Within GW (G₀W₀@r²SCAN), Al₂NP (P4̄m2) is found to have a calculated electronic band gap of 2.51 eV.